Computed values

| Compound | Space group | Theory | R2SCAN gap without the coupling [eV] |
|---|---|---|---|
| Cs2ThI6 | Fm-3m | r2SCAN | 3.45 |
| Sr2GeO4 | Ama2 | r2SCAN | 3.97 |
| FrHTe | Amm2 | r2SCAN | 0.72 |
| Cu2Hf3Se8Tl2 | C2/m | r2SCAN | 0.80 |
| CoCuS4Zr | Imma | r2SCAN | 0.31 |
| Ag2GeSe4Sn | Pmn21 | r2SCAN | 1.15 |
| Ag2KPSe4 | I-42m | r2SCAN | 0.69 |
| AlO7P2Rb | P-1 | r2SCAN | 6.12 |
| Ba2Cu2O3 | C2/m | r2SCAN | 2.17 |
| IrSBr | Pmmn | r2SCAN | 0.31 |
| Br7Cs3Ge2 | I4/mmm | r2SCAN | 1.09 |
| BiF5N2 | Immm | r2SCAN | 3.11 |
| CuNaSe2 | Pnnm | r2SCAN | 0.70 |
| Bi6GeTe10 | R-3m | r2SCAN | 0.78 |
| AsK3O3S | R3c | r2SCAN | 3.94 |
| Br3Cl4Nb3Te | P3m1 | r2SCAN | 0.93 |
| AgLiO14S4 | P-1 | r2SCAN | 1.40 |
| Sr4Sb2O | P21/m | r2SCAN | 0.98 |
| HfSbH | P-6m2 | r2SCAN | 0.11 |
| Ba3O9Ti2Zr | P-3m1 | r2SCAN | 2.55 |
| Ca2O6SrTe | R-3 | r2SCAN | 4.12 |
| O12Sc2Se3 | P21/c | r2SCAN | 4.67 |
| Cl2O6Pb3Se2 | C2/c | r2SCAN | 3.47 |
| Li6USe6 | R-3m | r2SCAN | 0.58 |